Task: estimate the HSE06 with spin-orbit coupling where it matters, at 300 K result for Ag2MgSiTe4 in I-4 (carriers: holes).
Answer: hole density-of-states effective mass (HSE06) 0.61 m_0